Computed values

When Ag7Pb3 (space group C2/m) is calculated with PBEsol, the cell volume is 399.7 Å³ and the number of formula units Z is 2.

We ran PET-OMat-S (machine-learned potential) on Ga₃AlN₄ (space group C2/m, no. 12) and found that its cell volume (32 atoms) is 302.0 Å³ and its volume per atom is 9.437 Å³.

When Te4Sb3AsSe2 (space group Cm) is calculated with HSE06+D3(BJ), the cell volume (20 atoms) is 553.0 Å³.

When Ta₃V₂Al₆ (space group Cmmm, no. 65) is calculated with r2SCAN, the cell volume (22 atoms) is 343.4 Å³.

When Sr₄PdZn₃ (space group Pmm2, no. 25) is calculated with r2SCAN, the cell volume is 242.5 Å³ and the number of atoms in the cell is 8.

We ran SevenNet-0 (machine-learned potential) on CuBr (space group Pa3̄, no. 205) and found that its cell volume is 330.0 Å³, its number of atoms in the cell is 16 and its volume per atom is 20.62 Å³.

When BaAg₂Sn₃ (space group P6/mmm, no. 191) is calculated with LDA, the cell volume is 153.7 Å³, the number of atoms in the cell is 6 and the volume per atom is 25.61 Å³.

When K₂Sn₂S₅ (space group C2/c, no. 15) is calculated with r2SCAN+rVV10, the cell volume (Z = 4) is 939.2 Å³.